Simulation summary

MgBeZn2O4 (I-42m) | r2SCAN | volume per atom: 10.3 Å³ per atom
RbFeSi3O8 (P-1) | HSE06 | max abs(m) in Fe atomic spheres: 3.87 μB | max abs(m) in O atomic spheres: 0.13 μB
La2SiO5(100)/SrCl2(110) interface | r2SCAN+rVV10 with HSE06 band edges | VBO (La2SiO5 relative to SrCl2): 0.45 eV | CBO (La2SiO5 relative to SrCl2): 0.05 eV
Cd5OS4 (I-4m2) | r2SCAN (remark: signs depend on the cell's orientation) | nonlinear optical coefficient d31: -2.61 pm/V